Simulation summary

Boltzmann equation in PET-MAD, on a structure that the potential relaxed and DFT didn't run on InAlSb2 (R3m), temperature: 300 finished: ratio of coherences' conductivity κC to total lattice thermal conductivity at 300 K (Boltzmann equation, machine-learned force field) = 0.43 %, four-phonon scattering fraction for heat-carrying phonons at 300 K (BTE, MLIP) = 20.0 %, MLIP-BTE mean free path Λ50 at 50% thermal conductivity accumulation at 300 K = 186.5 nm, κL along a at 300 K (MLIP, BTE) = 15.73 W/m·K, bb component of the lattice thermal conductivity tensor at 300 K (BTE with MLIP force constants) = 15.73 W/m·K, lattice thermal conductivity along [001] at 300 K obtained by solving the BTE with MLIP force constants = 12.59 W/m·K
Boltzmann equation in PET-MAD, on a structure that the potential relaxed and DFT didn't run on Cu2MgO4 (P2/m), temperature: 300 finished: ratio of coherences' conductivity κC to total lattice thermal conductivity at 300 K (Boltzmann equation, machine-learned force field) = 1.24 %, four-phonon scattering fraction for heat-carrying phonons at 300 K (BTE, MLIP) = 8.3 %, MLIP-BTE mean free path Λ50 at 50% thermal conductivity accumulation at 300 K = 34.7 nm, κL along a at 300 K (MLIP, BTE) = 6.01 W/m·K, bb component of the lattice thermal conductivity tensor at 300 K (BTE with MLIP force constants) = 45.55 W/m·K, lattice thermal conductivity along [001] at 300 K obtained by solving the BTE with MLIP force constants = 6.70 W/m·K
Boltzmann equation in PET-MAD, on a structure that the potential relaxed and DFT didn't run on half-Heusler LiZnAs (F-43m), temperature: 300 finished: ratio of coherences' conductivity κC to total lattice thermal conductivity at 300 K (Boltzmann equation, machine-learned force field) = 1.02 %, four-phonon scattering fraction for heat-carrying phonons at 300 K (BTE, MLIP) = 8.7 %, MLIP-BTE mean free path Λ50 at 50% thermal conductivity accumulation at 300 K = 30.1 nm, κL along a at 300 K (MLIP, BTE) = 6.48 W/m·K, bb component of the lattice thermal conductivity tensor at 300 K (BTE with MLIP force constants) = 6.48 W/m·K, lattice thermal conductivity along [001] at 300 K obtained by solving the BTE with MLIP force constants = 6.48 W/m·K
Boltzmann equation in PET-MAD, on a structure that the potential relaxed and DFT didn't run on ZnInAl2As3Se (R3m), temperature: 300 finished: ratio of coherences' conductivity κC to total lattice thermal conductivity at 300 K (Boltzmann equation, machine-learned force field) = 0.65 %, four-phonon scattering fraction for heat-carrying phonons at 300 K (BTE, MLIP) = 13.8 %, MLIP-BTE mean free path Λ50 at 50% thermal conductivity accumulation at 300 K = 116.1 nm, κL along a at 300 K (MLIP, BTE) = 16.27 W/m·K, bb component of the lattice thermal conductivity tensor at 300 K (BTE with MLIP force constants) = 16.27 W/m·K, lattice thermal conductivity along [001] at 300 K obtained by solving the BTE with MLIP force constants = 10.28 W/m·K